| Compound | Space group | Theory | Result |
|---|---|---|---|
| magnesium metagermanate ilmenite | - | r2SCANh | unit cell volume (hexagonal axes, 30 atoms) 288.0 Å³; volume per atom 9.600 Å³ |
| N4 Ta1 Zr3 | R3̄m, no. 166 | r²SCAN | unit cell volume (hexagonal axes, Z = 3) 279.6 Å³; volume per atom 11.65 Å³ |
| chalcopyrite copper aluminum sulfide | - | LDA | volume of the unit cell (Z = 4) 281.5 Å³; volume per atom 17.59 Å³ |
| Na4PbTi3(CN2)8 | R-3m | r²SCAN | unit cell volume (hexagonal axes) 1170 Å³; number of formula units Z 3 |